With r2SCAN+U, we obtain for La7Mo7O30 in R-3 a net magnetisation of 3.00 μB per formula unit. With r2SCAN+rVV10, we obtain for C30H18F12N6P2RhS6 in C2/m a total magnetic moment of 1.00 μB per formula unit. With r²SCAN, we obtain for Ca3Cd2In in P4/mmm a magnetic moment per formula unit of 0.00 μB. With GGA-PBE, we obtain for L10 CoPt in P4/mmm a magnetic moment of 2.26 μB per formula unit. Calculations on MgBe2TeO6 in Pc with r²SCAN yield a total magnetic moment of 0.00 μB per formula unit. With r²SCAN, we obtain for Ti2CuAl5 in P4/mmm a magnetic moment of 0.00 μB per formula unit. Calculations on AuHf30C15PBr29 in Cm with r²SCAN yield a total spin moment of 0.00 μB/formula unit. With r2SCAN+rVV10, we obtain for Tl2U2TiS6 in C2/m a magnetic moment per formula unit of 6.00 μB. Calculations on Rb3Ca2Mo2O8(AsO4) in C2/c with r²SCAN yield a magnetic moment per formula unit of 0.00 μB. With r²SCAN, we obtain for Ag2CrSi in P4/nmm (remark: the magnetic order is undecided) a net magnetisation of 0.43 μB per formula unit. With PW91, we obtain for CoFe in P2_1/m a magnetic moment of 4.32 μB/formula unit. With HSE, we obtain for FeVO3(OH) in Cc a net magnetisation of 0.00 μB per formula unit. With r2SCAN+rVV10, we obtain for Ba2AgUS5 in Cmc2_1 a net moment per formula unit of 0.00 μB. Calculations on Co4Al3Si in P4/mmm with HSE yield a total magnetic moment of 2.35 μB/formula unit. With r2SCAN+rVV10, we obtain for Mg2MoSe3 in P-1 a total magnetic moment of 0.00 μB/formula unit. With r²SCAN, we obtain for Fe5CuSe6 in R-3 (remark: another spin order may be lower) a net moment of 15.13 μB/formula unit.